Simulation summary

TlCeTeS (space group R3m, No. 160)
functional: r2SCAN+rVV10 shifted to the HSE06 gap
calculated onset energy in excess of the band gap E_g: 0.79 eV
direct absorption onset at α = 10 μm⁻¹: 4.33 eV
direct contribution to the absorption coefficient at 589 nm: 0.00 per μm
ideal solar cell efficiency for a 0.5 μm thick absorber with direct absorption only: 3.7 %

VRhGe (space group P4/nmm, No. 129)
functional: DFT (r2SCAN)
largest sphere-integrated spin magnetic moment: 1.18 μB

HfVRu₂ (space group Fm-3m, No. 225)
functional: DFT (r2SCAN)
first-neighbor distance r(Hf–Ru): 2.70 Å
first-neighbor distance r(V–Ru): 2.70 Å

CaMg₂Cu₄(100) slab (space group I4/mmm, No. 139), film thickness 13.1 Å
functional: hybrid DFT (HSE06)
calculated band gap: 0.0 eV

Y₃BO₆ (space group Cmc2₁, No. 36)
functional: DFT (r2SCAN)
peak electromechanical coupling k² of the shear thickness mode: 4.1 %
max. e31,f (clamped film): 0.80 C m⁻²
max. energy harvesting FoM: 4.9 GPa

Mg2SeS (space group P-4m2)
functional: DFT (r2SCAN)
single-axis rms displacement u_rms (Mg, 298 K): 0.117 Å
single-axis rms displacement u_rms (Se, 298 K): 0.111 Å
single-axis rms displacement u_rms (S, 298 K): 0.109 Å

C₂H₆Hg (space group P2₁/c, No. 14)
functional: r2SCAN+D3(BJ)
remark: doubtful
hole effective mass (harmonic mean over directions): 1.939 mₑ

Si, Tiᵢ migration, diamond-cubic, 1+ charge state, unpaired electrons: 3
functional: CCSD(T) embedded in RPA+
migration energy for three-dimensional diffusion: 2.03 eV